First-principles data

Task: estimate the r2SCANh+SOC result for CdZn3Hg2S5Se (Cm).
Answer: unit cell volume 547.2 Å³, number of formula units Z 2 and volume per atom 22.80 Å³

Task: estimate the DFT (PBEsol) result for GaAlN2 (gallium aluminum nitride) (P-4m2, No. 115).
Answer: conventional cell volume (8 atoms) 87.38 Å³

Task: estimate the DFT (PBEsol) result for Zr2Al2C3 (zirconium aluminum carbide) (C2/m, No. 12).
Answer: cell volume V 178.9 Å³ and number of formula units Z 2

Q: What does r2SCAN meta-GGA give for Mg2Ti3O8 (P63mc)?
A: The cell volume V is 283.1 Å³ and the number of formula units Z is 2.

Task: estimate the PET-MAD-S 1.6 (machine-learned potential) result for rock-salt lanthanum nitride (Fm-3m, No. 225).
Answer: cell volume V (8 atoms) 143.4 Å³ and volume per atom 17.92 Å³

Task: estimate the r2SCAN meta-GGA result for Ru3Al2Si3 (ruthenium aluminum silicide) (P-1, No. 2).
Answer: cell volume 222.7 Å³ and number of formula units Z 2

Q: What does rVV10 give for indium monoselenide (C2/m, No. 12)?
A: The volume of the conventional unit cell is 724.9 Å³ and the number of formula units Z is 12.

Task: estimate the AM05 result for Ge4 Mo2 Nb1 Si4 W1 (P1, No. 1).
Answer: conventional cell volume 171.4 Å³, number of formula units Z 1 and volume per atom 14.29 Å³

Task: estimate the DFT (PBEsol) result for Pb4 S2 Se1 Te1 (C2/m, No. 12).
Answer: volume of the unit cell 450.4 Å³, number of atoms in the cell 16 and volume per atom 28.15 Å³

Task: estimate the r2SCAN meta-GGA result for CaFeIrGe2 (calcium iron iridium germanide) (I-4m2, No. 119).
Answer: volume of the unit cell (10 atoms) 174.8 Å³

Q: What does DFT (PBEsol) give for HfZr2VN4 (hafnium zirconium vanadium nitride) (P3m1, No. 156)?
A: The volume of the unit cell (8 atoms) is 86.84 Å³.

Task: estimate the r2SCAN meta-GGA result for LaCo4Al3 (R-3m).
Answer: volume of the conventional unit cell (hexagonal axes, 24 atoms) 345.3 Å³

Task: estimate the DFT (PBEsol) result for β-Rh2As.
Answer: volume of the unit cell 168.5 Å³, number of formula units Z 4 and volume per atom 14.04 Å³

Task: estimate the B3LYP result for Ba (Im-3m).
Answer: volume of the conventional unit cell 136.9 Å³ and number of atoms in the cell 2

Task: estimate the MACE-MPA-0 (machine-learned potential) result for Pb5 S3 Se2 (Imm2, No. 44).
Answer: cell volume V 570.7 Å³ and number of formula units Z 2

Task: estimate the PET-OMat-S (machine-learned potential) result for hcp thallium.
Answer: cell volume 63.07 Å³ and number of atoms in the cell 2